Calculated properties

tetragonal AlNi6S2 [I4mm] / PBEsol+DMFT / electronic heat capacity coefficient γ 18.972 mJ/(mol K²)
orthorhombic Ir3Ni3Nb2 [Pmmm] / r²SCAN / energy above hull 46 meV/atom / cohesive energy 6.48 eV/atom / states at Fermi level 0.41 per eV per atom / unenhanced Sommerfeld coefficient 7.84 mJ/(mol K²) / density 14.36 g/cm³ / formation energy with spin-orbit coupling -0.450 eV/atom
amorphous Al58Si42 oxynitride with 50% N / r2SCAN+rVV10 (remark: a learned potential made the glass) / vibrational entropy at 300 K 1.43 k_B per atom / zero-point energy 100 meV/atom
hexagonal Rh6CaB4 [P6/mmm] / r2SCAN, quasi-harmonic to first order, at constant pressure, with the electrons' part, if any / heat capacity at constant pressure at 300 K by r2SCAN 234 J/(mol K)
MoVTe4 [P-6m2], -4.5% uniaxial strain along [1-100] / PBEsol+DMFT / electronic heat capacity coefficient γ 19.242 mJ/(mol K²)
tetragonal Mo2BaO6 [P4/m] / PET-MAD, harmonic, on a structure that the potential relaxed and DFT didn't / ratio of the lowest phonon gap's upper edge to its lower (1 if there is no gap) by a learned potential 1 / zero-point energy by a learned potential 58.2 meV per atom / vibrational entropy at 298 K by a learned potential 196.2 J/(mol K)
orthorhombic Nd2Te3 [Pnma] / r2SCAN+rVV10 / vibrational entropy (50 K) 37.0 J/(mol K) / vibrational entropy (100 K) 97.0 J/(mol K) / vibrational entropy (200 K) 175.0 J/(mol K) / vibrational entropy (298 K) 223.0 J/(mol K) / vibrational entropy (600 K) 309.0 J/(mol K) / vibrational entropy (1000 K) 372.5 J/(mol K); vs measured: Nd2Te3 (phase not stated): standard entropy 60.56 cal/(mol K) (298 K)
La4Rh2In5 [P2/m] / r²SCAN / energy above hull 79 meV/atom / cohesive energy 4.19 eV/atom / states at Fermi level 0.59 per eV per atom / unenhanced Sommerfeld coefficient 15.4 mJ/(mol K²) / density 7.42 g/cm³
HfCoRhSn [F-43m] / r²SCAN / energy above hull 4 meV/atom / cohesive energy 5.57 eV/atom / states at Fermi level 0.15 per eV per atom / unenhanced Sommerfeld coefficient 1.44 mJ/(mol K²) / density 11.77 g/cm³ / formation energy with spin-orbit coupling -0.617 eV/atom
trigonal In3Fe2 [P-3m1], +1% (0001) biaxial strain / PBEsol+DMFT / electronic heat capacity coefficient γ 140.80 mJ/(mol K²)
monoclinic Li2O2 [C2/m] / a learned potential, quasi-harmonic to first order, at constant pressure, on a structure that the potential relaxed and DFT didn't / heat capacity at constant pressure at 300 K by a learned potential 73.6 J/(mol K); vs measured: Li2O2 (P63/mmc): heat capacity 70.67 J/(mol K) (298 K)
Co25Al4 [I-43m] / r²SCAN / energy above hull 79 meV/atom / cohesive energy 4.64 eV/atom / states at Fermi level 0.94 per eV per atom / unenhanced Sommerfeld coefficient 64.1 mJ/(mol K²) / density 8.10 g/cm³
cubic RhAsS [P213] / GGA-PBEsol / lowest optical phonon at the zone centre (negative if imaginary) 142.1 cm⁻¹ / mean linear thermal expansion coefficient at 300 K 6.442 10⁻⁶/K / mean Grüneisen parameter at 300 K 1.413 / heat capacity at constant pressure at 300 K 66.21 J/(mol K) / entropy at 298.15 K 70.23 J/(mol K)
orthorhombic Zn6Ni6Sr [Immm] / r²SCAN / energy above hull 66 meV/atom / cohesive energy 3.14 eV/atom / states at Fermi level 0.50 per eV per atom / unenhanced Sommerfeld coefficient 15.3 mJ/(mol K²) / density 7.83 g/cm³
orthorhombic PrV2O9I [Pbcm] / r²SCAN / isochoric heat capacity (50 K) 46 J/(mol K) / isochoric heat capacity (100 K) 114 J/(mol K) / isochoric heat capacity (200 K) 196 J/(mol K) / isochoric heat capacity (298 K) 240 J/(mol K) / isochoric heat capacity (600 K) 295 J/(mol K) / isochoric heat capacity (1000 K) 313 J/(mol K)
K2PtCl6-type ZrRb2Cl6 / r2SCAN+rVV10 / vibrational entropy (50 K) 74.7 J/(mol K) / vibrational entropy (100 K) 167.4 J/(mol K) / vibrational entropy (200 K) 293.4 J/(mol K) / vibrational entropy (298 K) 376.2 J/(mol K) / vibrational entropy (600 K) 529.2 J/(mol K) / vibrational entropy (1000 K) 642.6 J/(mol K)
orthorhombic NiScP [Pnma], (001) facet, 3.5 Å slab / PBEsol+DMFT / electronic heat capacity coefficient γ 6.999 mJ/(mol K²)
a-Si0.83Ca0.17O1.83 / r2SCAN+rVV10 (remark: a learned potential made the glass) / vibrational entropy at 300 K 1.83 k_B per atom / zero-point energy 98.7 meV/atom
cubic Cr2W [Fd-3m] / r²SCAN / energy above hull 268 meV/atom / cohesive energy 4.71 eV/atom / states at Fermi level 1.34 per eV per atom / unenhanced Sommerfeld coefficient 9.48 mJ/(mol K²) / density 12.35 g/cm³ / formation energy with spin-orbit coupling 0.265 eV/atom
hexagonal In9Fe2Ba [P6/mmm] / r²SCAN / energy above hull 95 meV/atom / cohesive energy 2.87 eV/atom / states at Fermi level 0.32 per eV per atom / unenhanced Sommerfeld coefficient 9.1 mJ/(mol K²) / density 7.25 g/cm³
tetragonal CoLaGeN [P4/nmm], (100) facet, 3.8 Å slab / PBEsol+DMFT / electronic heat capacity coefficient γ 18.480 mJ/(mol K²)
tetragonal InYP2O8 [I-4m2] / GGA-PBEsol / mean electronic relative permittivity 3.447 / mean linear thermal expansion coefficient at 300 K 5.640 10⁻⁶/K / thermal expansion coefficient across the c axis at 300 K 5.956 10⁻⁶/K / thermal expansion coefficient along the c axis at 300 K 5.009 10⁻⁶/K / mean Grüneisen parameter at 300 K 0.956 / heat capacity at constant pressure at 300 K 203.4 J/(mol K)
hexagonal Au2Pd6V [P-62m] / r²SCAN / energy above hull 13 meV/atom / cohesive energy 4.19 eV/atom / states at Fermi level 0.47 per eV per atom / unenhanced Sommerfeld coefficient 9.90 mJ/(mol K²) / density 12.93 g/cm³ / formation energy with spin-orbit coupling -0.185 eV/atom
rhombohedral Al9Mg2Y [R-3m] / r²SCAN / energy above hull 42 meV/atom / cohesive energy 3.44 eV/atom / states at Fermi level 0.44 per eV per atom / unenhanced Sommerfeld coefficient 12.4 mJ/(mol K²) / density 2.83 g/cm³